At the DFT-r2SCAN level, Nb<sub>2</sub>Ta<sub>5</sub>Ti [#139] shows a stiffness coefficient c<sub>11</sub> of 245 GPa, a stiffness coefficient c<sub>12</sub> of 153 GPa, a stiffness coefficient c<sub>13</sub> of 153 GPa, a stiffness coefficient c<sub>33</sub> of 246 GPa, a stiffness coefficient c<sub>44</sub> of 59.8 GPa and a stiffness coefficient c<sub>66</sub> of 62.9 GPa.
At the PET-MAD-S 1.6 (machine-learned potential) level, Al<sub>5</sub>BiP<sub>3</sub>Sb [#160] (remark: without LO-TO splitting) shows a highest-frequency Γ mode without LO–TO splitting of 449 cm^-1.
At the r2SCAN+U level, Ni<sub>2</sub>O<sub>6</sub>ScTa [#146] shows a Curie point T<sub>c</sub> of 34 K, a mean-field estimate of the ordering temperature of 52 K, a Curie-Weiss temperature θ<sub>CW</sub> of -60 K and a total magnon bandwidth W<sub>mag</sub> of 15 meV.
At the DFT-HSE06 level, Pb<sub>4</sub>S<sub>3</sub>Se<sub>2</sub>Zn [#160] shows a calculated band gap of 0.97 eV.